Computed values

At the r2SCAN with HSE06 band edges level, N on Se's site in wurtzite BeSe (P63mc) (in the growth that favours it most) shows a formation energy with Fermi level in mid gap of 0.59 eV. According to r2SCAN with HSE06 band edges, Sr on Si's site in 4H-SiC (P63mc) (site 2a at 0 0 0, in the growth that favours it most) (remark: further charges may be stable) has a formation energy with Fermi level in mid gap of 7.27 eV. According to r2SCAN with HSE06 band edges, the palladium self-interstitial in PdCaP2O7 (Imma) (growth conditions giving the lowest defect formation energy) (remark: further charges may be stable) has a formation energy with Fermi level in mid gap of 2.97 eV. According to r2SCAN+rVV10 with HSE06 band edges, antimony on the indium site in indium aluminum antimonide In3AlSb4 (I-42m) (Wyckoff 4d, x = 0, y = 0.5, z = 0.25, most favourable chemical potentials for this defect) (remark: further charges may be stable) has a formation energy with Fermi level in mid gap of 1.26 eV. According to r2SCAN with HSE06 band edges, substitutional fluorine on the oxygen site in calcium tin oxide CaSnO3 (R-3) (growth conditions giving the lowest defect formation energy) (remark: further charges may be stable) has a formation energy with Fermi level in mid gap of 0.03 eV. At the r2SCAN with HSE06 band edges level, substitutional selenium on the phosphorus site in magnesium phosphide MgP2 (P43212) (8b (0.02 0.02 0.63), allowed μi giving the lowest defect E_form) shows a formation energy with Fermi level in mid gap of 1.80 eV. At the r2SCAN+rVV10 with HSE06 band edges level, substitutional chlorine on the sulfur site in Al4P6S18 (C2) (Wyckoff position 4c at (0.08, 0.02, 0.76), growth conditions giving the defect its lowest formation energy) (remark: further charges may be stable) shows a formation energy with Fermi level in mid gap of 1.27 eV.